DFT results

Compound & Space group & Theory & Result \\
\hline
IrRh$_{3}$Sr$_{2}$As$_{4}$ & P-4m2 & r²SCAN & cell volume V 186.9 Å³; number of formula units Z 1 \\
OsW$_{3}$S$_{4}$ & P-1 & r²SCAN & cell volume V (16 atoms) 257.7 Å³ \\
TaVCN & P31m & PET-OMat-S (machine-learned potential) & cell volume V (12 atoms) 129.0 Å³ \\
Pd$_{5}$Ca$_{6}$ & Immm & r²SCAN-L & cell volume V (Z = 2) 524.0 Å³ \\
PbLi$_{2}$GeCl$_{6}$ & R3 & r²SCAN+rVV10 & cell volume V (hexagonal axes) 708.9 Å³; number of atoms in the cell 30; volume per atom 23.63 Å³ \\
Ga$_{2}$ZnZr & P4/mmm & PBEsol & cell volume V (4 atoms) 64.74 Å³ \\
ReGe$_{2}$ & I4/mmm & optB86b-vdW & cell volume V (Z = 2) 91.80 Å³; volume per atom 15.30 Å³ \\
Au$_{4}$MgBa$_{8}$ & C2/m & r²SCAN & cell volume V 1145 Å³; number of atoms in the cell 26 \\
Pd$_{2}$Co$_{3}$O$_{9}$ & P-1 & r²SCAN & cell volume V 263.2 Å³; number of formula units Z 2 \\
V11Co & Immm & r²SCAN & cell volume V (24 atoms) 309.6 Å³ \\
B1 TaC & - & r²SCAN+rVV10 & cell volume V (Z = 4) 88.85 Å³ \\
BeCu$_{2}$SiTe$_{4}$ & I-42m & r²SCAN+rVV10 & cell volume V 396.3 Å³; number of atoms in the cell 16; volume per atom 24.77 Å³ \\